Calculated properties

According to r2SCAN+rVV10, Er₅Sb₃ (erbium antimonide) in P6₃/mcm has a centroid of the Er-projected phonon DOS of 98 cm⁻¹ and a centroid of the Sb-projected phonon DOS of 124 cm⁻¹.

According to r2SCAN+U, LuWO₄ (lutetium tungsten oxide) in P2/c has a centroid of the Lu-projected phonon DOS of 132 cm⁻¹, a centroid of the W-projected phonon DOS of 183 cm⁻¹ and a centroid of the O-projected phonon DOS of 458 cm⁻¹.

According to DFT (r2SCAN), RhBa₂OF₆ in Cc has a mean phonon frequency of 252 cm⁻¹, a Debye temperature ΘD based on the mean phonon frequency ⟨ω⟩ of 484 K, a width of the widest forbidden frequency range between phonon bands of 98 cm⁻¹, a phonon zero-point energy EZP of 46.9 meV per atom and a mass-specific isochoric heat capacity at 298 K of 0.423 J/g·K.

At the DFT (r2SCAN) level, CuDy₂B₈O₁₆ in P2₁/c shows a centroid of the Dy-projected phonon DOS of 134 cm⁻¹, a centroid of the Cu-projected phonon DOS of 212 cm⁻¹, a centroid of the B-projected phonon DOS of 890 cm⁻¹ and a centroid of the O-projected phonon DOS of 550 cm⁻¹.

According to DFT (r2SCAN), Fe₂SrOS₂ in Pmmn has a centroid of the Sr-projected phonon DOS of 117 cm⁻¹, a centroid of the Fe-projected phonon DOS of 188 cm⁻¹, a centroid of the O-projected phonon DOS of 396 cm⁻¹ and a centroid of the S-projected phonon DOS of 239 cm⁻¹.

According to DFT (r2SCAN), ScFeSi (scandium iron silicide) in Pnma has a centroid of the Sc-projected phonon DOS of 220 cm⁻¹, a centroid of the Fe-projected phonon DOS of 193 cm⁻¹ and a centroid of the Si-projected phonon DOS of 307 cm⁻¹.

According to DFT (r2SCAN), Pd5ZnP in P4/mmm has a centroid of the Pd-projected phonon DOS of 141 cm⁻¹, a centroid of the Zn-projected phonon DOS of 126 cm⁻¹ and a centroid of the P-projected phonon DOS of 283 cm⁻¹.

According to DFT (r2SCAN), B33 HfNi in Cmcm has a centroid of the Hf-projected phonon DOS of 112 cm⁻¹ and a centroid of the Ni-projected phonon DOS of 179 cm⁻¹.